Calculated properties

Formula  Space group  Functional  Remark  Result
Bi4O4Br3Cl  I4mm  PBE+D3(BJ)  -  unit cell volume (24 atoms) 489.8 Å³; volume per atom 20.41 Å³
Cu2Ca3N3  I4/mmm, No. 139  DFT-PBE  -  unit cell volume 250.2 Å³; number of formula units Z 2
Cd6BeS7  R3m, No. 160  DFT-r2SCAN  -  unit cell volume (hexagonal axes) 1003 Å³; number of atoms in the cell 42
InAl5PAs5  P3m1  DFT-PBEsol  -  unit cell volume (12 atoms) 279.6 Å³
Y8As3Se4  C2/m, No. 12  r2SCAN+rVV10  -  unit cell volume 750.9 Å³; number of formula units Z 2; volume per atom 25.03 Å³
MnWSi2  Amm2  PET-OMat-S (machine-learned potential)  -  unit cell volume 104.8 Å³; number of atoms in the cell 8
PtW  Pmma, No. 51  LAK  -  unit cell volume 62.10 Å³; number of formula units Z 2
chalcopyrite silver selenogallate  -  r2SCAN+D3(BJ)  -  unit cell volume 392.8 Å³; number of atoms in the cell 16
LaRuSi3  I4mm  DFT-r2SCAN  -  unit cell volume 181.2 Å³; number of formula units Z 2; volume per atom 18.12 Å³
CaBa2SeO6  Fm-3m, No. 225  DFT (LDA)  -  unit cell volume (Z = 4) 527.4 Å³
In3GaAs4  P2/m, No. 10  HSEsol  -  unit cell volume 172.5 Å³; number of formula units Z 1
LuCsI2Cl2  P2/c, No. 13  r2SCAN+rVV10  -  unit cell volume 495.6 Å³; number of atoms in the cell 12
HgCd2BeSe4  Pm, No. 6  PET-OMAD-S (machine-learned potential)  -  unit cell volume 200.1 Å³; number of atoms in the cell 8
cubic BAs  F-43m  PET-MAD-S 1.6 (machine-learned potential)  -  unit cell volume (8 atoms) 109.5 Å³
LaCuSe2  R-3m  DFT-r2SCAN  -  unit cell volume (hexagonal axes, Z = 3) 401.5 Å³
barium copper sulfide fluoride  P4/nmm, No. 129  r2SCAN+D3  -  unit cell volume (8 atoms) 149.3 Å³
TaHf2Te6  C2/m, No. 12  r2SCAN+rVV10  -  unit cell volume (Z = 2) 542.3 Å³
Rb2I3Br3  P21/m, No. 11  r2SCAN+rVV10  -  unit cell volume (16 atoms) 603.2 Å³
Bi2SeSTe  Cm, No. 8  r2SCAN+D3(BJ)  -  unit cell volume (10 atoms) 298.2 Å³; volume per atom 29.82 Å³
AgCoMn2Sb2  R3m, No. 160  DFT-PBE  -  unit cell volume (hexagonal axes, Z = 3) 343.7 Å³; volume per atom 19.10 Å³
W2RuZr3Si3  Amm2, No. 38  DFT-PBE  -  unit cell volume (18 atoms) 297.9 Å³; volume per atom 16.55 Å³
NaFeO2  P21/c  r2SCAN+U  -  unit cell volume 432.0 Å³; number of atoms in the cell 32
wurtzite mercury(II) sulfide  -  DFT-r2SCAN  -  unit cell volume 104.8 Å³; number of atoms in the cell 4; volume per atom 26.19 Å³
NiTaMo4  Cmmm  PET-OMat-S (machine-learned potential)  -  unit cell volume 186.1 Å³; number of atoms in the cell 12
BaSn3O4  Cm  DFT (LDA)  -  unit cell volume 275.5 Å³; number of atoms in the cell 16
IrSiP  Pmn21, No. 31  DFT-PBEsol  -  unit cell volume (Z = 2) 89.78 Å³
ReWTa4  P4/mmm, No. 123  PET-OMat-S (machine-learned potential)  -  unit cell volume (Z = 1) 103.5 Å³; volume per atom 17.24 Å³
Ni3SO6  R3, No. 146  MACE-MPA-0 (machine-learned potential)  not the ground state  unit cell volume (hexagonal axes) 281.4 Å³; number of formula units Z 3
Ga6IrRu5  Immm, No. 71  DFT-r2SCAN  -  unit cell volume 324.5 Å³; number of formula units Z 2; volume per atom 13.52 Å³
Rh5ThP2  Immm, No. 71  DFT-r2SCAN  -  unit cell volume (Z = 2) 248.6 Å³
KAg7(P2O7)4  C2  DFT-r2SCAN  -  unit cell volume (Z = 2) 1125 Å³
Hg3Cd5S8  P3m1, No. 156  Stillinger-Weber (force field)  -  unit cell volume 399.2 Å³; number of formula units Z 1